DFT results

With DFT (r2SCAN), we obtain for Al1 B1 Cu2 S4 (I-4) a hole Fröhlich polaron binding energy of 31 meV and a binding energy E_b of the Frohlich electron polaron of 19 meV.
With DFT (r2SCAN), we obtain for WMo3S8 (P-6m2) a hole Fröhlich polaron binding energy of 0.5 meV and a binding energy E_b of the Frohlich electron polaron of 0.4 meV.